Calculated properties

Q: What does DFT-r2SCAN give for Mg3(PO4)2 (space group P-1)?
A: The total spin moment is 0.00 μB per formula unit.

Q: What does DFT-PBE give for NdZrB2S (space group P3m1) (remark: 4f moments left out)?
A: The magnetic moment per formula unit is 0.00 μB.

Q: What does DFT-PBE give for FeRu₃Zn₂Si₂ (space group I4mm) (remark: another spin order may be lower)?
A: The magnetic moment per formula unit is 2.18 μB.

Q: What does DFT-r2SCAN give for Ir₂MnAl (space group P4/mmm) (remark: other calculations of this phase find no net moment)?
A: The net magnetic moment is 4.31 μB/formula unit.

Q: What does DFT-r2SCAN give for CuPdCo₈Ni (space group Cm) (remark: another spin order may be lower)?
A: The magnetic moment is 15.87 μB per formula unit.

Task: estimate the DFT-r2SCAN result for RbLiZrF₆ (space group Cmcm).
Answer: net moment 0.00 μB/formula unit

Task: estimate the LAK result for TiHg (space group Pmma) (remark: another spin order may be lower).
Answer: magnetic moment per formula unit 1.34 μB

Task: estimate the DFT-PBEsol result for Ni₆AgBi (space group P4/mmm) (remark: doubtful; another spin order may be lower).
Answer: magnetic moment 1.21 μB/formula unit

Task: estimate the DFT-HSE06 result for LiCdGaTe₃ (space group C222₁).
Answer: total magnetic moment per formula unit 0.00 μB

Task: estimate the DFT-PBEsol result for La4NdRu4As2P2O6 (space group I4/mmm) (remark: 4f moments left out).
Answer: magnetic moment 0.00 μB per formula unit

Q: What does DFT-r2SCAN give for Ca2RhO4 (space group Pbam)?
A: The net magnetic moment is 1.00 μB/formula unit.

Q: What does r2SCAN+rVV10 give for Ga11AlO18 (space group P3)?
A: The net moment is 0.00 μB/formula unit.

Q: What does DFT-r2SCAN give for Mg2NiF6 (space group P42/mnm)?
A: The magnetic moment is 0.00 μB/formula unit.

Task: estimate the DFT-r2SCAN result for Li₂AgIn₄Rh₅F₃₀ (space group P3̄).
Answer: total spin moment 0.00 μB/formula unit

Task: estimate the r2SCAN+rVV10 result for In₂SiS₃ (space group P1̄).
Answer: total magnetic moment 0.00 μB/formula unit

Task: estimate the DFT-r2SCAN result for Sr2Pt3Ga5 (space group Ibam).
Answer: total magnetic moment 0.00 μB per formula unit